- triclinic Hf3SeS4Te (P1): rev-vdW-DF2 ΔE_mix vs. R3 Hf3Se5Te and R3 Hf3S5Te 0.015 meV/atom